Calculated properties

Within N12, CaMg₃La₂Ir₄ (C222, orthorhombic) is found to have a cell volume V (Z = 2) of 421.8 Å³.

Within DFT-PBEsol, UHg₂ (P6/mmm, hexagonal) is found to have a cell volume V (3 atoms) of 65.62 Å³.

Ga₂AlP₂As (I-4m2, tetragonal) was studied in DFT (r2SCAN), where its cell volume V (12 atoms) equals 253.6 Å³.

Within MACE-MPA-0+D3(BJ) (machine-learned potential), KYBiTaO₆ (P4mm, tetragonal) is found to have a cell volume V (10 atoms) of 152.1 Å³ and a volume per atom of 15.21 Å³.

Hf₃GaN (Cmcm, orthorhombic) was studied in DFT (r2SCAN), where its cell volume V equals 326.4 Å³ and its number of formula units Z equals 4.

LaIr3Si2 (P6/mmm) was studied in r²SCAN+rVV10, where its cell volume V equals 99.96 Å³ and its number of atoms in the cell equals 6.

Within LDA+SOC, NiAs-type PtSn is found to have a cell volume V (4 atoms) of 78.21 Å³.

Within rev-vdW-DF2, Sn₃SSe₅ (P3m1, trigonal) is found to have a cell volume V of 231.4 Å³ and a number of atoms in the cell of 9.

V3Si (P4/mmm) was studied in PET-OMat-S (machine-learned potential), where its cell volume V equals 52.87 Å³ and its number of formula units Z equals 1.

CaMg₃Si₄O₁₂ (P2/c, monoclinic) was studied in DFT (r2SCAN), where its cell volume V (Z = 2) equals 434.8 Å³.

CuIr (P4/mmm) was studied in DFT (LDA), where its cell volume V equals 25.14 Å³ and its number of formula units Z equals 1.

CuSbSe (Imm2) was studied in DFT (r2SCAN), where its cell volume V (12 atoms) equals 302.3 Å³ and its volume per atom equals 25.19 Å³.

Within DFT (r2SCAN), MgFe₁₇Hg₄Zn₄ (P4/m, tetragonal) is found to have a cell volume V (Z = 1) of 359.8 Å³ and a volume per atom of 13.84 Å³.

Within DFT (r2SCAN), Ba6Zn5Ga5Si2 (P-6m2) is found to have a cell volume V of 503.8 Å³ and a number of formula units Z of 1.

Pb2TiNbO6 (P4/mmm) was studied in DFT (r2SCAN), where its cell volume V equals 128.3 Å³ and its number of formula units Z equals 1.

LiGaTe₂ (Pna2₁, orthorhombic) was studied in r²SCANh, where its cell volume V (16 atoms) equals 480.2 Å³.

Within DFT (r2SCAN), Cd₄ZnSTe₄ (R3m, rhombohedral) is found to have a cell volume V (hexagonal axes, 30 atoms) of 954.1 Å³.

K₂Au (I4/mcm, tetragonal) was studied in DFT-PBE, where its cell volume V equals 502.9 Å³, its number of atoms in the cell equals 12 and its volume per atom equals 41.91 Å³.

Within DFT (r2SCAN), BaSe₂Te (P-42₁m, tetragonal) is found to have a cell volume V (Z = 2) of 243.2 Å³.

Aurivillius-phase SrBi₂Ta₂O₉ (Cmc2₁, orthorhombic) was studied in r²SCAN+rVV10, where its cell volume V (Z = 4) equals 760.5 Å³ and its volume per atom equals 13.58 Å³.

Ta₂Ru₃Ni₃ (Pmmm, orthorhombic) was studied in DFT-PBE, where its cell volume V (8 atoms) equals 109.0 Å³.

Sn2Si3Ge5C10 (C2) was studied in DFT-PBE, where its cell volume V equals 499.7 Å³, its number of formula units Z equals 2 and its volume per atom equals 12.49 Å³.

Ru₃Cu₂Al₅ (P2/m, monoclinic) was studied in DFT-PBEsol, where its cell volume V equals 130.7 Å³, its number of atoms in the cell equals 10 and its volume per atom equals 13.07 Å³.

Hf₃ZrSe₈ (P2/m, monoclinic) was studied in DFT-PBEsol (remark: doubtful: it relaxed to a cell whose proportions differ from the given one's by over 8%), where its cell volume V equals 305.0 Å³, its number of atoms in the cell equals 12 and its volume per atom equals 25.42 Å³.